DFT results

Q: What does HSEsol give for barium copper oxide (BaCu2O3) (space group Cmmm, no. 65)?
A: The unit cell volume is 173.4 Å³ and the number of formula units Z is 2.

Task: estimate the PET-OMat-S (machine-learned potential) result for iron zinc lead oxide (FeZnPb2O6) (space group R3, no. 146).
Answer: unit cell volume (hexagonal axes) 391.2 Å³ and number of formula units Z 3

Q: What does SevenNet-0 (machine-learned potential) give for zirconium nickel germanide (ZrNiGe) (space group P4/nmm, no. 129)?
A: The unit cell volume is 95.20 Å³ and the number of atoms in the cell is 6.

Q: What does r²SCAN give for magnesium cadmium zinc oxide (MgCdZnO3) (space group Pm, no. 6)?
A: The unit cell volume (12 atoms) is 136.6 Å³.

Task: estimate the PBEsol result for indium gallium aluminum arsenide (InGaAl3As5) (space group Imm2, no. 44).
Answer: unit cell volume 475.7 Å³ and number of formula units Z 2

Task: estimate the LDA result for the Co-Al compound CoAl2 (space group Fm-3m, no. 225).
Answer: unit cell volume (Z = 4) 171.8 Å³ and volume per atom 14.32 Å³

Task: estimate the r²SCAN result for TiNiCuSi2 (space group I-4m2).
Answer: unit cell volume (Z = 2) 130.3 Å³

Task: estimate the PBE result for NiPdGeSi (space group Pm).
Answer: unit cell volume (Z = 2) 116.3 Å³

Task: estimate the PET-OMat-S (machine-learned potential) result for FeCo2Pd (space group P4mm).
Answer: unit cell volume (Z = 1) 49.31 Å³

Task: estimate the MACE-MPA-0 (machine-learned potential) result for TiZrSrBaO6 (space group F-43m, no. 216).
Answer: unit cell volume 553.7 Å³, number of formula units Z 4 and volume per atom 13.84 Å³

Q: What does SevenNet-0 (machine-learned potential) give for tantalum niobium nitride (TaNbN2) (space group P-3m1, no. 164)?
A: The unit cell volume is 86.59 Å³ and the number of atoms in the cell is 8.

Task: estimate the r²SCAN result for MgZn4S5 (space group P3m1).
Answer: unit cell volume 403.6 Å³ and number of atoms in the cell 20

Task: estimate the MACE-MPA-0+D3(BJ) (machine-learned potential) result for Al4TeSe2S (space group P3, no. 143).
Answer: unit cell volume 605.0 Å³, number of atoms in the cell 24 and volume per atom 25.21 Å³

Task: estimate the r²SCAN result for the Hf-Pt-Al compound HfPt5Al2 (space group I4/mmm, no. 139).
Answer: unit cell volume 242.7 Å³ and number of atoms in the cell 16

Task: estimate the HSE06 result for PbCsGeO3F (space group P-6m2, no. 187).
Answer: unit cell volume (7 atoms) 150.9 Å³

Task: estimate the PBE result for Ge2CdZnO4 (space group Pm, no. 6).
Answer: unit cell volume 124.3 Å³, number of formula units Z 1 and volume per atom 15.53 Å³

Task: estimate the r²SCAN result for lanthanum nickel oxide (La4Ni3O9) (space group Immm, no. 71).
Answer: unit cell volume 410.2 Å³ and number of atoms in the cell 32

Task: estimate the HSE06+D3 result for AlSiS3 (space group Cmc21, no. 36).
Answer: unit cell volume 731.6 Å³ and number of atoms in the cell 40

Task: estimate the r²SCAN result for scandium nickel telluride (Sc7Ni2Te2) (space group Imm2, no. 44).
Answer: unit cell volume 473.9 Å³ and number of atoms in the cell 22

Task: estimate the PBEsol result for the Mg-Ti-Cr compound MgTi2Cr (space group P4/mmm, no. 123).
Answer: unit cell volume (Z = 1) 65.74 Å³

Q: What does PBE give for tin selenide (SnSe2) (space group I-42d, no. 122)?
A: The unit cell volume (12 atoms) is 415.2 Å³ and the volume per atom is 34.60 Å³.

Task: estimate the r2SCAN+rVV10 result for FrTl3Cl4 (space group Cmmm).
Answer: unit cell volume 560.2 Å³ and number of atoms in the cell 16

Task: estimate the HISS result for Zr3CN (space group R-3, no. 148).
Answer: unit cell volume (hexagonal axes, Z = 6) 441.6 Å³

Task: estimate the PET-OMat-S (machine-learned potential) result for YFeF6 (space group Fm-3m).
Answer: unit cell volume 566.3 Å³ and number of formula units Z 4